Computed values

Crystal & Space group & Functional & Result \\
\hline
NbRuS4 & R-3m, rhombohedral & r2SCAN+rVV10 & cell volume V (hexagonal axes) 340.0 Å³; number of atoms in the cell 18 \\
CaHo2Mg2Al15 & R-3m & r2SCAN meta-GGA & cell volume V (hexagonal axes) 1104 Å³; number of formula units Z 3 \\